Computed values

| crystal | symmetry | case | method | remark | result | experiment |
|---|---|---|---|---|---|---|
| monoclinic Fe<sub>2</sub>Hf<sub>3</sub>Zr<sub>2</sub> | #12 | - | r2SCAN meta-GGA | metallic, and in good metals electrons carry most of the heat | bulk over shear modulus 2.40; longitudinal sound speed 4.10 km/s; transverse sound speed 2.12 km/s; mean sound speed 2.37 km/s; Debye temperature 264 K; minimum lattice thermal conductivity 0.65 W/(m K) | - |
| RbMgAlS3 | Cmcm | - | r2SCAN meta-GGA | - | mean electron effective mass 0.48 m_e | - |
| C7H12ClNO3S | P-1 | - | r2SCAN+rVV10 | - | electron density of states mass 13 m_e; effective density of conduction states at 300 K 1.2e+21 per cm³; distance to the next conduction band 0.01 eV; hole mass 5.0 m_e; hole density of states mass 9.4 m_e; effective density of valence states at 300 K 7.2e+20 per cm³ | - |
| Pt3Ni2Au | P4/mmm | (110) surface, 3.9 Å film | r2SCAN meta-GGA | - | net magnetic moment 0.53 μB/atom | - |
| lintisite (Na<sub>3</sub>LiTi<sub>2</sub>Si<sub>4</sub>O<sub>14</sub>·2H<sub>2</sub>O) | - | - | r2SCAN meta-GGA | - | energy above hull 0.0 meV/atom; cohesive energy 5.47 eV/atom; density 2.85 g/cm³ | density 2.77 g/cm³ (lintisite, measured specific gravity) |
| amorphous Ge16Te50S34 | - | - | r2SCAN+rVV10 | a learned potential made the glass; the alloy has partly unmixed | harmonic heat capacity (100 K) 0.196 J/(g K); harmonic heat capacity (150 K) 0.231 J/(g K); harmonic heat capacity (200 K) 0.251 J/(g K); harmonic heat capacity (250 K) 0.262 J/(g K); harmonic heat capacity (300 K) 0.270 J/(g K); harmonic heat capacity (400 K) 0.278 J/(g K) | - |
| Ni3O4 | C2/m | - | r2SCAN+U | - | magnetisation 0.34 T; spin polarisation at Fermi level 100 % | - |
| triclinic NaP<sub>2</sub>Se<sub>6</sub>Y | #2 | - | r2SCAN+rVV10 | - | mean Bader basin volume (Na) 10.3 Å³; mean Bader basin volume (Y) 15.5 Å³; mean Bader basin volume (P) 14.4 Å³; mean Bader basin volume (Se) 32.6 Å³ | - |
| tetragonal AsPZr | #129 | - | PET-OMat-S (machine-learned potential) | - | lowest optical phonon at the zone centre (negative if imaginary) 76.24 cm⁻¹ | - |
| rhombohedral AuBa<sub>6</sub>PdPt<sub>2</sub> | #146 | - | r2SCAN meta-GGA | - | formation energy -0.66 eV/atom | - |
| orthorhombic MnPt<sub>5</sub>Ti<sub>4</sub> | #47 | - | r2SCAN + spin-orbit coupling | - | magnetic anisotropy constant 1.94 MJ/m³; magnetic anisotropy energy 1.8 meV per magnetic atom; spin magnetisation 0.10 T | - |
| SrRh2Ge2 | I4/mmm | - | optPBE-vdW | - | density of states within about 0.2 eV of the Fermi level 0.320 states/eV per atom | - |